Calculated properties

formula; symmetry; case; theory; remark; result; measured
monoclinic NpRb₃Sn₂Te₆; C2/m; -; r²SCAN+rVV10; -; "E above hull 51 meV atom⁻¹; crystal binding energy relative to isolated atoms 3.34 eV per atom; electronic density of states at the Fermi level N(E_F) 0.34 per eV per atom; bare Sommerfeld coefficient 9.7 mJ/(mol K²); theoretical density 5.51 g cm⁻³; formation enthalpy with spin-orbit coupling -0.891 eV per atom"; -
rhombohedral Al₄As₄CdSe; R3m; -; r2SCAN; -; "C_V at 50 K 63 J/(mol K); C_V at 100 K 129 J/(mol K); C_V at 200 K 199 J/(mol K); C_V at 298 K 224 J/(mol K); C_V at 600 K 242 J/(mol K); C_V at 1000 K 247 J/(mol K)"; -
rhombohedral AlNi₁₆Sr₂; R3m; -; r2SCAN; -; "E above hull 52 meV atom⁻¹; crystal binding energy relative to isolated atoms 4.35 eV per atom; electronic density of states at the Fermi level N(E_F) 0.99 per eV per atom; bare Sommerfeld coefficient 44.1 mJ/(mol K²); theoretical density 7.71 g cm⁻³"; -
rock-salt GaTe; Fm-3m; -; r2SCAN; -; "vib. entropy (50 K) 16.6 J/(mol K); vib. entropy (100 K) 42.2 J/(mol K); vib. entropy (200 K) 74.2 J/(mol K); vib. entropy (298 K) 93.6 J/(mol K); vib. entropy (600 K) 128.2 J/(mol K); vib. entropy (1000 K) 153.6 J/(mol K)"; GaTe (C2/m): standard entropy = 85.4 J/(mol K) (298 K, calorimetry)
tetragonal CrGa₂Rh₄Sc; P4/mmm; -; r2SCAN; -; "E above hull 0.0 meV atom⁻¹; crystal binding energy relative to isolated atoms 5.14 eV per atom; electronic density of states at the Fermi level N(E_F) 0.46 per eV per atom; bare Sommerfeld coefficient 8.72 mJ/(mol K²); theoretical density 9.48 g cm⁻³"; -
hexagonal In₃Mn₂Zr₃; P6̄2m; -; r2SCAN; -; "E above hull 48 meV atom⁻¹; crystal binding energy relative to isolated atoms 4.12 eV per atom; electronic density of states at the Fermi level N(E_F) 0.46 per eV per atom; bare Sommerfeld coefficient 8.72 mJ/(mol K²); theoretical density 7.42 g cm⁻³"; -
K3Mn2O8; C2/m; -; r²SCAN+U; -; "E above hull 41 meV atom⁻¹; electronic density of states at the Fermi level N(E_F) 0.29 per eV per atom; bare Sommerfeld coefficient 9.1 mJ/(mol K²); theoretical density 2.95 g cm⁻³"; -
orthorhombic Nb₃Ta₂W₃; Immm; -; r2SCAN; -; "E above hull 42 meV atom⁻¹; crystal binding energy relative to isolated atoms 7.42 eV per atom; electronic density of states at the Fermi level N(E_F) 0.79 per eV per atom; bare Sommerfeld coefficient 14.80 mJ/(mol K²); theoretical density 14.44 g cm⁻³; formation enthalpy with spin-orbit coupling -0.021 eV per atom"; -
MoPd3; R-3m; -; r2SCAN; -; "E above hull 54 meV atom⁻¹; crystal binding energy relative to isolated atoms 4.51 eV per atom; electronic density of states at the Fermi level N(E_F) 1.17 per eV per atom; bare Sommerfeld coefficient 11.08 mJ/(mol K²); theoretical density 11.51 g cm⁻³"; -
Ni3Al4 with Fe on 10 of 24 Ni sites and Bi on 3 of 32 Al sites; -; -; r2SCAN; it fails the test of stability; "relative volume change upon formation from the pure elements -7.68 %; formation energy relative to the pure elements -0.3236 eV/atom; decomposition energy (compound minus competing phases) 0.1288 eV/atom"; -
cubic BaNbO₆SrTi; F4̄3m; on the lattice of BaSrZrNbO6; PBEsol+DMFT; -; linear specific heat coefficient γ 11.01 mJ/(mol K²); -
orthorhombic Ga₃MnRh₄; Pmmm; -; r2SCAN; -; "E above hull 21 meV atom⁻¹; crystal binding energy relative to isolated atoms 4.91 eV per atom; electronic density of states at the Fermi level N(E_F) 0.19 per eV per atom; bare Sommerfeld coefficient 3.68 mJ/(mol K²); theoretical density 10.29 g cm⁻³"; -